First-principles data

Crystal & Space group & Case & Functional & Remark & Result \\
\hline
SiB6 & Pm-3m & - & vdW-DF-cx & from a calculation that gave no moduli & elastic stiffness c11 403 GPa; elastic stiffness c12 24.4 GPa; elastic stiffness c13 24.4 GPa; elastic stiffness c33 403 GPa; elastic stiffness c44 -11.0 GPa; elastic stiffness c66 -11.0 GPa \\
Fm-3m Ag(111) on R-3m PtCoO2(0001) & - & - & r2SCAN+rVV10 & - & ideal work of separation 4.04 J m⁻²; smallest cross-interface atomic separation 2.82 Å; contact potential difference -0.676 eV \\
orthorhombic Nb3Ru4Al & Cmmm & - & SevenNet-0 (machine-learned potential) & doubtful: it relaxed to a cell whose proportions differ from the given one's by over 8% & atomic volume 15.4 Å3/atom \\
rhombohedral Ti5Sn2C3 & R-3m & - & DFT-r2SCAN & - & bare intraband plasma frequency ħω_p 4.05 eV; smallest principal value of unscreened ħω_p 2.45 eV; energy of the lowest plasmon mode 16.21 eV; solar energy absorption of an opaque layer 47 %; daylight transmittance of a 10 nm film 26 %; energy width ΔE of the hyperbolic window 0.00 eV \\
monoclinic Li5TaO5 & C2/m & oxygen vacancy defect, 4i site at (0.16, 0, 0.82) & r2SCAN with HSE06 band edges & - & E(2+/+) - E_VBM 3.75 eV; E_CBM - E(2+/+) 1.61 eV; E(+/0) - E_VBM 4.48 eV; donor ionization energy (+/0) 0.89 eV; acceptor ionization energy (0/-) 4.96 eV; E_CBM - E(0/-) 0.41 eV \\
orthorhombic Zr6AuZn5 & Immm & - & DFT-r2SCAN & - & N(EF) including spin-orbit coupling 0.63 per eV per atom \\
cesium lead chloride (100) (Pm-3m)/strontium bismuth tantalate (100) (Cmc21) & - & - & r2SCAN+rVV10 & - & smallest cross-interface atomic separation 2.35 Å \\
tetragonal TiTa2Al2 & P4/mbm & - & SevenNet-l3i5 (machine-learned potential) & - & modulus of rigidity (Hill average) 58.06 GPa; Hill-averaged Young's modulus 154.8 GPa; elastic stiffness c11 211.1 GPa; elastic stiffness c12 112.3 GPa; elastic stiffness c13 140.7 GPa; elastic stiffness c33 184.6 GPa \\